Simulation summary

crystal, symmetry, case, method, result
La2NiIr4P3, P-4m2, -, DFT-r2SCAN, calculated band gap with spin-orbit coupling 0.00 eV
Ca3Bi4, Cmcm, -, DFT-HSE06, calculated band gap with spin-orbit coupling 0.00 eV
PdPt8Al2, C2/m, -, DFT-r2SCAN, calculated band gap with spin-orbit coupling 0.00 eV
CdGe0.75Si0.25P2, I-42d, random substitutional alloy, DFT-HSE06, calculated band gap with spin-orbit coupling 1.91 eV
CuZn3W4O16, P2, -, DFT-r2SCAN, calculated band gap with spin-orbit coupling 0.68 eV
Li12Zr4Nb4Te7SeO48, P1, -, r2SCANh, calculated band gap with spin-orbit coupling 3.44 eV; density 5.17 g/cm³; energy above competing phases 38 meV/atom
Hf3CrCo8, R3m, -, DFT-r2SCAN, calculated band gap with spin-orbit coupling 0.00 eV
HfSiP, P4/nmm, -, DFT-r2SCAN, calculated band gap with spin-orbit coupling 0.00 eV
SrBi(CO3)2, C2/c, -, DFT-HSE06, calculated band gap with spin-orbit coupling 0.00 eV
Ba2SnTaO6, I4/m, -, DFT-r2SCAN, calculated band gap with spin-orbit coupling 0.00 eV
Y2Ir2In3, C2/m, -, DFT-r2SCAN, calculated band gap with spin-orbit coupling 0.00 eV
BeS0.754Se0.246, F-43m, random substitutional alloy, DFT-HSE06, calculated band gap with spin-orbit coupling 3.75 eV; calculated gap bowing 0.62 eV; bowing with spin-orbit coupling 0.71 eV
Ba4La3YTe8, R-3m, -, DFT-HSE06, calculated band gap with spin-orbit coupling 0.00 eV
Sr2Au2Ga, C2/c, -, DFT-r2SCAN, calculated band gap with spin-orbit coupling 0.00 eV
HfAl2Si, Cmcm, -, DFT-r2SCAN, calculated band gap with spin-orbit coupling 0.00 eV
Rb2AuCdO, P21/m, -, r2SCAN+rVV10, calculated band gap with spin-orbit coupling 0.00 eV
Cu4Si4As4SeS3, R3m, -, DFT-HSE06, calculated band gap with spin-orbit coupling 0.85 eV; density 4.44 g/cm³; energy above competing phases 8 meV/atom
ordered Sc2Te2.5S0.5, C2/m, -, DFT-HSE06, calculated band gap with spin-orbit coupling 0.00 eV
Rh8Ir, I4/mmm, -, DFT-r2SCAN, calculated band gap with spin-orbit coupling 0.00 eV
La2AgAuSn2, P3m1, -, DFT-r2SCAN, calculated band gap with spin-orbit coupling 0.00 eV
Na2CdSn, P63/mmc, -, DFT-r2SCAN, calculated band gap with spin-orbit coupling 0.00 eV
CaIrGa2Al2, Pmma, -, DFT-r2SCAN, calculated band gap with spin-orbit coupling 0.00 eV
InN0.933P0.067, P63mc, random substitutional alloy, DFT-HSE06, calculated band gap with spin-orbit coupling 0.48 eV; calculated gap bowing 3.85 eV
BaSr5Au3, P2/m, -, DFT-r2SCAN, calculated band gap with spin-orbit coupling 0.00 eV
CeBi2O4Te, P4/mmm, -, r2SCAN+U, calculated band gap with spin-orbit coupling 0.00 eV
ordered YTe0.75Se0.25, R-3m, -, DFT-HSE06, calculated band gap with spin-orbit coupling 0.00 eV
K3AgU2S6, C2/m, -, r2SCAN+rVV10, calculated band gap with spin-orbit coupling 0.11 eV
Ti8AlSn2, C2/m, -, DFT-r2SCAN, calculated band gap with spin-orbit coupling 0.00 eV
TaRuRhIr, Pmmm, -, DFT-r2SCAN, calculated band gap with spin-orbit coupling 0.00 eV
Sr2IrPt3Si4, P-4m2, -, DFT-r2SCAN, calculated band gap with spin-orbit coupling 0.00 eV
Ag3Bi2SnTe6, C2/m, -, r2SCAN+rVV10, calculated band gap with spin-orbit coupling 0.00 eV
Hf2AlSi2, Immm, -, DFT-r2SCAN, calculated band gap with spin-orbit coupling 0.00 eV